DFT results

When InAl$_{2}$NP$_{2}$ (Cm) is calculated with r2SCAN, the mean first-shell distance at the P site is 2.670 Å.